At the r²SCAN level, hexagonal zinc metatitanate (element: O) shows an average O 1s screening shift of 1.21 eV.